Calculated properties

[PBEsol] CeNiSi [I41md]: volume of the unit cell = 218.0 Å³, number of formula units Z = 4
[optPBE-vdW] Cu4In4Se5S3 [Imm2, orthorhombic]: unit cell volume = 782.2 Å³, number of formula units Z = 2, volume per atom = 24.45 Å³
[r²SCAN+rVV10] NbRhSb [F-43m, cubic]: cell volume V = 235.2 Å³, number of atoms in the cell = 12, volume per atom = 19.60 Å³
[r2SCAN] Fe5Al8 [I-43m, cubic]: volume of the unit cell (52 atoms) = 675.5 Å³
[r2SCAN] TbNi2Ge2 [I4/mmm, tetragonal]: volume of the conventional unit cell (Z = 2) = 159.1 Å³, volume per atom = 15.91 Å³
[r²SCAN+rVV10] AlB3N2P2 [P3m1, trigonal]: unit cell volume (8 atoms) = 92.29 Å³, volume per atom = 11.54 Å³
[r2SCAN] Na2CuAsSe2S2 [C2]: cell volume V = 373.4 Å³, number of atoms in the cell = 16
[r2SCAN] MnFe4 [Fmmm, orthorhombic] (remark: doubtful): unit cell volume = 247.3 Å³, number of formula units Z = 4, volume per atom = 12.37 Å³
[RPBE] Cu6Sn5 [C2/c]: unit cell volume (Z = 4) = 836.0 Å³
[PBEsol] Cs3CdH5 [I4/mcm, tetragonal]: unit-cell volume = 843.0 Å³, number of formula units Z = 4
[PBEsol] ScCo6InN2 [P4/mmm, tetragonal]: cell volume V = 108.6 Å³, number of atoms in the cell = 10
[HSE06] pseudowollastonite-type SrGeO3: conventional cell volume (60 atoms) = 964.8 Å³
[SCAN+rVV10] Lu2Ge2O7 [C2/m, monoclinic]: conventional cell volume = 296.6 Å³, number of atoms in the cell = 22
[PBE] HfMnCuP [I41/amd, tetragonal]: unit-cell volume = 453.4 Å³, number of atoms in the cell = 32
[r²SCAN+D4] LiUO3F [Pnma]: unit cell volume (24 atoms) = 409.7 Å³, volume per atom = 17.07 Å³
[PET-MAD-S 1.6 (machine-learned potential)] PdTeSe [P3m1]: unit cell volume (Z = 1) = 68.20 Å³
[r2SCAN] PbNbO3 [Pm-3m]: cell volume V (Z = 1) = 66.83 Å³
[PBEsol] Mg2SiO4 [Fddd, orthorhombic]: unit-cell volume = 585.6 Å³, number of atoms in the cell = 56
[PBEsol] ScCdInC2 [P-4m2, tetragonal]: unit cell volume = 85.46 Å³, number of formula units Z = 1, volume per atom = 17.09 Å³
[r2SCAN] BaHgGeTe4 [Ama2, orthorhombic]: unit cell volume = 1054 Å³, number of atoms in the cell = 28
[PBEsol] Ti3Se4 [P63/m, hexagonal]: cell volume V (Z = 2) = 290.9 Å³, volume per atom = 20.78 Å³
[PET-OMat-S (machine-learned potential)] Na2ScSbTe4 [P2/m]: volume of the conventional unit cell (8 atoms) = 248.2 Å³
[r2SCAN] GaAl3N4 [Pmm2, orthorhombic]: unit-cell volume = 80.42 Å³, number of formula units Z = 1
[HSE06] InAl5B2N8 [P3m1]: unit cell volume = 157.5 Å³, number of atoms in the cell = 16, volume per atom = 9.845 Å³